According to PBEsol+DMFT, a two-dimensional crystal of tetragonal VSiTe (space group P4/nmm, #129) (1 ML) has an electronic heat capacity coefficient γ of 6.789 mJ/(mol K²).